Calculated properties

At the hybrid DFT (HSE06) level, BaSr₃In₄As₄ (I4mm, #107) shows a density of states within about 0.4 eV of the Fermi level of 0.215 states/eV per atom.